In0.1875Al0.125Ga0.6875N/Al0.1875Ga0.8125N on ZnO(0001) by HSE06 + spin-orbit coupling (remark: this method failed a lab check: barrier for holes) → barrier height for holes going from the first layer to the second layer 0.131 eV
β-Al0.25Ga1.75O3/β-Al0.75In0.25GaO3 on β-Ga2O3(−201) by a dielectric-dependent hybrid + spin-orbit coupling (remark: this method failed a lab check: barrier for holes) → barrier height for holes going from the first layer to the second layer -0.093 eV
GaAs/SiGe (90.625% Ge) heterostructure, strained to GaAs (110) by HSE06 + spin-orbit coupling → barrier height for holes going from the first layer to the second layer -0.533 eV, theoretical energy gap of the first layer 1.30 eV, theoretical energy gap of the second layer 0.745 eV
SrHfO3/KTa0.75Nb0.25O3 heterostructure, strained to NdScO3 (001) by a dielectric-dependent hybrid + spin-orbit coupling → barrier height for holes going from the first layer to the second layer -0.374 eV, theoretical energy gap of the first layer 6.32 eV, theoretical energy gap of the second layer 3.40 eV
ZnO/Mg0.1875Zn0.8125O on Cd0.25Zn0.75O(0001) by HSE06 + spin-orbit coupling (remark: this method failed a lab check: barrier for holes) → barrier height for holes going from the first layer to the second layer 0.137 eV
Zn0.375Cd0.625S/Ge on GaAs(110) by HSE06 + spin-orbit coupling → barrier height for holes going from the first layer to the second layer -2.01 eV, theoretical energy gap of the first layer 2.44 eV, theoretical energy gap of the second layer 0.711 eV
Ba0.5Sr0.5Hf0.25Ti0.75O3/LaSc0.25In0.75O3 heterostructure, strained to NdScO3 (001) by a dielectric-dependent hybrid + spin-orbit coupling → barrier height for holes going from the first layer to the second layer -0.015 eV, theoretical energy gap of the first layer 3.475 eV, theoretical energy gap of the second layer 5.517 eV
β-AlGaO3/β-AlIn0.25Ga0.75O3 heterostructure, strained to β-AlIn0.25Ga0.75O3 (−201) by a dielectric-dependent hybrid + spin-orbit coupling (remark: this method failed a lab check: barrier for holes) → barrier height for holes going from the first layer to the second layer -0.174 eV